Q: What does Boltzmann equation in r2SCAN+U give for CuBe3CoO5 (R3m, #160) (temperature: 300)?
A: The average lattice thermal conductivity at 300 K (r2SCAN+U) is 113.4 W/m-K, the lattice thermal conductivity along the least conductive direction at 300 K (BTE, r2SCAN+U) is 40.95 W/m-K, the lattice thermal conductivity anisotropy κ_max/κ_min at 300 K (r2SCAN+U, BTE) is 3.65, the mean fractional linewidth ⟨Γ/ω⟩ at T = 300 K from the r2SCAN+U phonon Boltzmann equation is 0.30 % and the κC/(κP + κC) at T = 300 K (r2SCAN+U phonon BTE) is 0.11 %.